Calculated properties

ZrHfCSb (P-3m1) by PBEsol => unit-cell volume (8 atoms) 137.6 Å³, volume per atom 17.20 Å³
HgPb<sub>4</sub>S<sub>2</sub>Se<sub>3</sub> (R3m) by PBEsol => unit cell volume (hexagonal axes, Z = 3) 1024 Å³
SnMo<sub>6</sub>Ge (Pm-3) by PET-OMAD-S (machine-learned potential) => unit cell volume 124.1 Å³, number of formula units Z 1
Al3VO7 (C2) by r2SCAN => unit cell volume 213.4 Å³, number of formula units Z 2
Be<sub>2</sub>CaP<sub>2</sub> (P-3m1) by r2SCAN+rVV10 => unit cell volume (Z = 1) 79.55 Å³, volume per atom 15.91 Å³
Zn<sub>3</sub>MgSe<sub>3</sub>Te (P3m1) by AM05 => conventional cell volume 204.5 Å³, number of formula units Z 1, volume per atom 25.57 Å³
Ag<sub>3</sub>Pd<sub>6</sub>Te (C2/m) by r2SCAN => conventional cell volume (Z = 2) 324.2 Å³
CuRbO<sub>2</sub> (Cmcm) by r2SCAN => volume of the conventional unit cell 310.9 Å³, number of formula units Z 4